According to DFT-r2SCAN, YZrP2 [P4/mmm] has a volume of the conventional unit cell (4 atoms) of 81.76 Å³.